Calculated properties

According to PBE, Sc4Fe4Ge7 (Fmmm) (remark: another spin order may be lower) has a total spin moment per formula unit of 2.6 μB.
According to r2SCAN, PbB4O7 (Pmn21) has a total spin moment per formula unit of 0.00 μB.